1. Mn3Fe5O12 in P1: r²SCAN+U effective mass of electrons 19.00 m₀
2. Nb2N3 in Pnma, neutral N vacancy, N-rich: r2SCAN E_f 0.69 eV